* rhombohedral Sc3Ge2 (space group R-3, rhombohedral): r2SCAN meta-GGA field gradient Vzz (Ge) 5.74 ×10²¹ V/m², field gradient's asymmetry (Ge) 0.33, quadrupole coupling size (Ge) 27.2 MHz, highest NQR line (Ge) 4.49 MHz
* monoclinic Tl2In2Se3 (space group C2/m, monoclinic): r²SCAN+rVV10 field gradient Vzz (In) -10.6 ×10²¹ V/m², field gradient's asymmetry (In) 0.05, quadrupole coupling size (In) 198 MHz, highest NQR line (In) 33.0 MHz
* triclinic Ge2VF8 (space group P-1, triclinic): r²SCAN+U+rVV10 field gradient Vzz (Ge) -20.6 ×10²¹ V/m², field gradient's asymmetry (Ge) 0.30, quadrupole coupling size (Ge) 97.5 MHz, highest NQR line (Ge) 16.1 MHz, field gradient Vzz (V) -0.98 ×10²¹ V/m², field gradient's asymmetry (V) 0.67
* BaFe2OS2 (space group Pmmn): r2SCAN meta-GGA field gradient Vzz (O) 3.26 ×10²¹ V/m², field gradient's asymmetry (O) 0.69, quadrupole coupling size (O) 2.02 MHz, highest NQR line (O) 0.562 MHz, field gradient Vzz (S) -3.63 ×10²¹ V/m², field gradient's asymmetry (S) 0.65
* tetragonal Ru2HfAl (space group P4/mmm, tetragonal): r2SCAN meta-GGA field gradient Vzz (Ru) -2.14 ×10²¹ V/m², field gradient's asymmetry (Ru) 0.00, quadrupole coupling size (Ru) 23.8 MHz, highest NQR line (Ru) 7.15 MHz, field gradient Vzz (Hf) -0.82 ×10²¹ V/m², field gradient's asymmetry (Hf) 0.00
* tetragonal Ca2Ag3Zn4In (space group P-4m2, tetragonal): r2SCAN meta-GGA field gradient Vzz (Ca) 1.47 ×10²¹ V/m², field gradient's asymmetry (Ca) 0.13, quadrupole coupling size (Ca) 1.45 MHz, highest NQR line (Ca) 0.310 MHz, field gradient Vzz (In) -6.45 ×10²¹ V/m², field gradient's asymmetry (In) 0.00
* hexagonal BaCuGe (space group P-6m2, hexagonal): r2SCAN meta-GGA field gradient Vzz (Ba) -12.9 ×10²¹ V/m², field gradient's asymmetry (Ba) 0.00, quadrupole coupling size (Ba) 73.7 MHz, highest NQR line (Ba) 36.9 MHz, field gradient Vzz (Cu) 2.85 ×10²¹ V/m², field gradient's asymmetry (Cu) 0.00
* hexagonal LaPdCu4 (space group P-6m2, hexagonal): r2SCAN meta-GGA field gradient Vzz (La) 13.2 ×10²¹ V/m², field gradient's asymmetry (La) 0.00, quadrupole coupling size (La) 65.8 MHz, highest NQR line (La) 14.1 MHz, field gradient Vzz (Pd) -6.12 ×10²¹ V/m², field gradient's asymmetry (Pd) 0.00
* orthorhombic EuAlB3O7 (space group Cmme, orthorhombic): r2SCAN meta-GGA field gradient Vzz (Eu) 21.2 ×10²¹ V/m², field gradient's asymmetry (Eu) 0.54, quadrupole coupling size (Eu) 462 MHz, highest NQR line (Eu) 132 MHz, field gradient Vzz (Al) -4.13 ×10²¹ V/m², field gradient's asymmetry (Al) 0.44
* tetragonal YMg2Si2 (space group I4/mmm, tetragonal): r2SCAN meta-GGA field gradient Vzz (Si) 2.24 ×10²¹ V/m², field gradient's asymmetry (Si) 0.00
* orthorhombic LaMgSi (space group Pnma, orthorhombic): r2SCAN meta-GGA field gradient Vzz (La) 6.81 ×10²¹ V/m², field gradient's asymmetry (La) 0.05, quadrupole coupling size (La) 33.9 MHz, highest NQR line (La) 7.27 MHz, field gradient Vzz (Mg) 0.68 ×10²¹ V/m², field gradient's asymmetry (Mg) 0.72
* AgTaWO6 (space group R3): r2SCAN meta-GGA field gradient Vzz (Ag) 3.74 ×10²¹ V/m², field gradient's asymmetry (Ag) 0.00, field gradient Vzz (Ta) 4.33 ×10²¹ V/m², field gradient's asymmetry (Ta) 0.00, quadrupole coupling size (Ta) 332 MHz, highest NQR line (Ta) 71.1 MHz
* monoclinic SeS (space group C2, monoclinic): r²SCAN+rVV10 field gradient Vzz (Se) -56.6 ×10²¹ V/m², field gradient's asymmetry (Se) 0.45, field gradient Vzz (S) -23.5 ×10²¹ V/m², field gradient's asymmetry (S) 0.60, quadrupole coupling size (S) 39.5 MHz, highest NQR line (S) 20.9 MHz
* trigonal CsNaOs2O8 (space group P-3m1, trigonal): r2SCAN meta-GGA field gradient Vzz (Cs) -8.81 ×10²¹ V/m², field gradient's asymmetry (Cs) 0.07, quadrupole coupling size (Cs) 0.731 MHz, highest NQR line (Cs) 0.157 MHz, field gradient Vzz (Na) -0.171 ×10²¹ V/m², field gradient's asymmetry (Na) 0.38
* Ta3VCr7Al (space group P3m1): r2SCAN meta-GGA field gradient Vzz (V) -4.03 ×10²¹ V/m², field gradient's asymmetry (V) 0.00, quadrupole coupling size (V) 5.06 MHz, highest NQR line (V) 1.09 MHz, field gradient Vzz (Al) 0.24 ×10²¹ V/m², field gradient's asymmetry (Al) 0.00
* monoclinic Ba3Ge2Bi3 (space group C2/m, monoclinic): r²SCAN+rVV10 field gradient Vzz (Ge) -8.15 ×10²¹ V/m², field gradient's asymmetry (Ge) 0.84, quadrupole coupling size (Ge) 38.6 MHz, highest NQR line (Ge) 6.06 MHz